DFT results

Formula	Space group	Case	Method	Remark	Result
tetragonal Sr2Pd3AgAs4	P-4m2	-	DFT-r2SCAN	-	bulk modulus B 89 GPa
YNi2Si	Pnma	-	DFT-r2SCAN	-	elastic constant C44 48.6 GPa; elastic constant C55 73.5 GPa; elastic constant C66 61.5 GPa
RbCO2F	P21/m	-	DFT-HSE06	-	calculated energy gap 7.0 eV
RuRhPtAl3	Amm2	+3% biaxial strain in the (001) plane	DFT-HSE06	-	mean atomic volume 14 Å³ per atom
CsCl-type AuZn	-	-	DFT-r2SCAN	-	imaginary dielectric function ε2 (interband only) at 0.5 eV 8.7; imaginary dielectric function ε2 (interband only) at 0.75 eV 17; imaginary dielectric function ε2 (interband only) at 1 eV 12; imaginary dielectric function ε2 (interband only) at 1.25 eV 5.4; imaginary dielectric function ε2 (interband only) at 1.5 eV 4.5; imaginary dielectric function ε2 (interband only) at 2 eV 11
orthorhombic TaW3Ni2	Cmmm	-	DFT-r2SCAN	-	mean atomic volume 14 Å³ per atom
Zr2TiZnN	P4/mmm	-	DFT-r2SCAN	metallic, and in good metals electrons carry most of the heat	bulk-to-shear modulus ratio 1.82; longitudinal sound velocity 6.48 km/s; vt 3.65 km/s; average sound speed v_avg 4.06 km/s; Debye characteristic temperature 477 K; κph,min 1.2 W/mK
monoclinic Pd8SnAs2	C2/m	-	DFT-r2SCAN	-	avg. Bader charge (Pd) -0.14 e; avg. Bader charge (Sn) 0.77 e; avg. Bader charge (As) 0.19 e
monoclinic Cu2AlGaO4	P2/m	(1,1) superlattice	DFT-HSE06	doubtful	hole eff. mass (directional harmonic avg.) 2.648 m_0
monoclinic GdY3O6	C2	-	DFT-r2SCAN	without LO-TO splitting	top zone-centre optical mode 586 cm-1
monoclinic CsBa2Cl5	P2_1/c	-	r2SCAN+rVV10	-	energy above hull (E_hull) 1 meV/atom; energy of cohesion 4.33 eV/atom; crystallographic density Dx 3.78 g/cc
K2ScCl5	Pnma	-	r2SCAN+rVV10	-	energy above hull (E_hull) 11 meV/atom; energy of cohesion 4.02 eV/atom; crystallographic density Dx 2.32 g/cc
tetragonal MgIn2SnAs4	I-42m	vanadium substitutional on Sn	r2SCAN+rVV10 with HSE06 band edges	-	ZPL (h⁺ capture at q = -1) 0.53 eV; relaxation energy for hole capture in charge state -1 0.12 eV; mean phonon energy Eph for capture of a hole by the -1 charge state 26 meV; lower-bound estimate of the Huang–Rhys parameter S for hole trapping in charge state -1 4.5; classical barrier for nonradiative hole capture in charge state -1 0.37 eV; photoluminescence peak energy for radiative recombination of a valence-band hole with the defect in charge state -1 0.41 eV
SnSe (100) [Pnma] covered by ZnTe (110)	-	-	r2SCAN+rVV10	-	separation work 0.250 J m-2; shortest interatomic distance across the interface 3.61 Å; potential step due to the interface dipole 0.0181 eV
NiSnF6	R-3	at 300 K	r2SCAN+U	-	cubic-to-harmonic force ratio in percent at classical thermal displacements 19; 100 × τ_4ph⁻¹/τ_total⁻¹ for heat-carrying modes 12; coherences' conductivity κC as a percentage of total lattice thermal conductivity 4
LiNbCl6	R-3	Mg on Li's site	r2SCAN+rVV10 with HSE06 band edges	further charges may be stable; The perfect crystal gains by a distortion that a defect or a carrier set off in another calculation, so it is probably unstable at 0 K, and these numbers are for the undistorted form	(0/+) defect level above the top of the valence band 2.62 eV; (0/+) defect level below the bottom of the conduction band 0.51 eV